Computed values

formula & space group & theory & remark & result \\
\hline
Pd₈Cr₂As & #71 & DFT (r2SCAN) & - & total spin moment per formula unit 0.00 μB \\
Co₆ScGe₆ & #191 & DFT (PBE) & - & total spin moment per formula unit 0.00 μB \\
InSc₂N₂ & #129 & DFT (r2SCAN) & - & magnetic moment 0.00 μB/formula unit \\
RhSrO₄ & #15 & DFT (r2SCAN) & another spin order may be lower & total spin moment 3.00 μB/formula unit \\
W₂B & #140 & DFT (r2SCAN) & - & magnetic moment 0.00 μB/formula unit \\
AlMgKP₂ & #66 & LAK & - & net moment 0.00 μB per formula unit \\
CoNiSe₂ & #115 & DFT (r2SCAN) & - & magnetic moment 1.03 μB/formula unit \\
NiPdPtFe & #10 & r2SCAN+rVV10 & another spin order may be lower & net moment 4.85 μB/formula unit \\
VTi₄SiSb₂ & #140 & r2SCAN+rVV10 & - & net magnetic moment 0.00 μB per formula unit \\
TlHg₆Tm & #187 & DFT (r2SCAN) & 4f moments left out & net magnetic moment 0.00 μB per formula unit \\
Ru₂PbSrO₆ & #31 & DFT (r2SCAN) & another spin order may be lower & net magnetic moment 4.0 μB per formula unit \\
AlRuHf & #62 & DFT (r2SCAN) & - & total spin moment per formula unit 0.00 μB \\
CsCl-type IrZr & - & HSEsol & - & magnetic moment 0.39 μB per formula unit \\
ZnRh₉V₂ & #123 & DFT (r2SCAN) & - & net moment per formula unit 0.00 μB \\
Sn₃CuNi₁₆GePTeSe & #107 & DFT (r2SCAN) & the magnetic order is undecided & magnetic moment 0.45 μB per formula unit \\
Al₇Cu₁₆Er₆ & #225 & DFT (r2SCAN) & 4f moments left out & magnetic moment 0.00 μB per formula unit \\